Computed values

[r²SCAN] Au2Ga2Sb [P6_3/mmc, No. 194]: calculated electronic band gap = 0.00 eV